1. monoclinic sodium promethium erbium telluride Na2PmErTe4 (P2/m): r2SCAN+rVV10 (remark: 4f levels left out) energy above hull 4 meV/atom, density 5.73 g/cm³, formation energy with spin-orbit coupling -1.549 eV/atom
2. monoclinic Ge1 O6 Pt2 (C2/m): r2SCAN+rVV10 energy above hull 107 meV/atom, cohesive energy 4.69 eV/atom, density 9.02 g/cm³, formation energy with spin-orbit coupling -0.992 eV/atom
3. tetragonal Mn1 O6 Sb1 Sr2 (I4/m): r2SCAN+U energy above hull 0.0 meV/atom, density 5.95 g/cm³, formation energy with spin-orbit coupling -2.530 eV/atom
4. orthorhombic F1 O1 Sb1 (Pnma): r2SCAN+rVV10 energy above hull 57 meV/atom, cohesive energy 4.06 eV/atom, density 6.03 g/cm³, formation energy with spin-orbit coupling -1.873 eV/atom